Calculations on o-LiBH4 with PBE0 yield a unit cell volume (24 atoms) of 209.5 Å³.

With PET-MAD-S 1.6 (machine-learned potential), we obtain for Pt (Fm-3m, cubic) a unit cell volume (4 atoms) of 61.65 Å³ and a volume per atom of 15.41 Å³.

With revPBE+D3, we obtain for Ag4V2O7 (Pbca) a unit cell volume (Z = 16) of 2854 Å³.

With MACE-MPA-0 (machine-learned potential), we obtain for InAlO3 (Cc) a unit cell volume (Z = 4) of 310.6 Å³.

With rVV10, we obtain for cubic BaSnO3 a unit cell volume of 73.51 Å³ and a number of formula units Z of 1.

With r2SCAN, we obtain for AgPSe (Pnma, orthorhombic) a unit cell volume (Z = 4) of 272.6 Å³ and a volume per atom of 22.71 Å³.

With r2SCAN, we obtain for PbNd4Te3 (I4/mmm) a unit cell volume of 522.9 Å³, a number of atoms in the cell of 16 and a volume per atom of 32.68 Å³.

Calculations on GaAs (P63/mmc) with PET-OMAD-S (machine-learned potential) yield a unit cell volume of 75.93 Å³, a number of formula units Z of 2 and a volume per atom of 18.98 Å³.

With PBE, we obtain for ordered Ta0.25Nb0.75N (Cmmm, orthorhombic) a unit cell volume (16 atoms) of 172.7 Å³ and a volume per atom of 10.80 Å³.

Calculations on Cs4Ag2Te3 (Cmcm) with r2SCAN yield a unit cell volume (Z = 4) of 1869 Å³.

Calculations on Rb2SrBeI6 (Cmc21, orthorhombic) with r2SCAN yield a unit cell volume (40 atoms) of 1834 Å³.

Calculations on NiPtAu2Ag4 (Pm, monoclinic) with EAM (force field) yield a unit cell volume (Z = 1) of 127.3 Å³.